Simulation summary

Calculations on MgAuAl3 (I4mm) with r2SCAN meta-GGA yield an Au–Al nearest-neighbor distance of 2.49 angstrom and a Mg–Au nearest-neighbor distance of 2.92 angstrom. With r2SCAN meta-GGA, we obtain for ScAuAl (Pnma) an Au–Al nearest-neighbor distance of 2.55 angstrom and a Sc–Au nearest-neighbor distance of 2.90 angstrom. Calculations on AuInSb (P3m1) with r²SCAN+rVV10 yield an Au–Sb nearest-neighbor distance of 2.78 angstrom and an Au–In nearest-neighbor distance of 2.80 angstrom. Calculations on Mg3MnBr8 (R-3m) with r²SCAN+U+rVV10 yield a Mg–Br nearest-neighbor distance of 2.67 angstrom and a Mn–Br nearest-neighbor distance of 2.69 angstrom.